First-principles data

Crystal  Symmetry  Method  Remark  Result
Ca6Pb2ON  Fm-3m  revTPSS  -  unit cell volume (40 atoms) 926.0 Å³
Sr3Sn2GeF18  #155  PBEsol  -  volume of the unit cell (hexagonal axes, Z = 3) 1183 Å³
Ru4Pt2NiAl7  #99  PBEsol  -  unit cell volume (Z = 1) 185.6 Å³
Mn4Co3Ni  #38  HSE06  doubtful: a missing or small moment may come from starting with too little spin, or none  volume of the conventional unit cell (Z = 2) 160.4 Å³; volume per atom 10.02 Å³
W2SiTeSe5  #3  r2SCAN+rVV10  -  unit-cell volume 485.8 Å³; number of atoms in the cell 18; volume per atom 26.99 Å³
tiemannite (HgSe)  -  PBE  -  unit cell volume 245.9 Å³; number of atoms in the cell 8; volume per atom 30.73 Å³
CsPt2Se3  R-3m  r2SCAN+rVV10  -  cell volume V (hexagonal axes, Z = 6) 1004 Å³
beta-Li5AlO4  -  r2SCAN  -  unit cell volume (20 atoms) 184.0 Å³
Cs3In13As10  #160  r2SCAN+rVV10  -  volume of the conventional unit cell (hexagonal axes, Z = 3) 2317 Å³
NaMgBN2  #119  PBEsol  -  cell volume V 147.9 Å³; number of formula units Z 2; volume per atom 14.79 Å³
BaB2O4  #60  r2SCAN  -  conventional cell volume 394.8 Å³; number of atoms in the cell 28; volume per atom 14.10 Å³
UB2C  #51  r2SCAN  -  unit-cell volume 85.46 Å³; number of atoms in the cell 8
Ti3CuAl2  #156  PBEsol  -  cell volume V 93.77 Å³; number of formula units Z 1
B2 RhGa  Pm-3m  OFR2  -  unit cell volume 26.90 Å³; number of atoms in the cell 2
Ruddlesden-Popper Sr3Mo2O7  -  PET-OMat-S (machine-learned potential)  -  unit cell volume (Z = 2) 344.2 Å³; volume per atom 14.34 Å³
Sc3SiC  #221  HSE06  -  unit cell volume (5 atoms) 85.77 Å³; volume per atom 17.15 Å³
TiSnS4  #119  vdW-DF-C09  -  conventional cell volume (12 atoms) 283.6 Å³
LuHBrI  #156  r2SCAN+D3(BJ)  -  unit cell volume (16 atoms) 371.5 Å³
PdPtGe  #216  LDA  -  volume of the conventional unit cell (12 atoms) 190.2 Å³
HfPdS4  #10  r2SCAN+rVV10  -  unit-cell volume 122.8 Å³; number of atoms in the cell 6; volume per atom 20.47 Å³
rhombohedral Al4C3  #166  r2SCAN+rVV10  -  unit cell volume (hexagonal axes) 239.2 Å³; number of formula units Z 3
TiSn2NbSe8  #156  HSE06+D3(BJ)  -  cell volume V 269.5 Å³; number of atoms in the cell 12
TiPdGe  #187  r2SCAN  -  cell volume 46.02 Å³; number of formula units Z 1; volume per atom 15.34 Å³
Ti5WCu2  #139  rev-vdW-DF2  -  unit cell volume (Z = 2) 243.5 Å³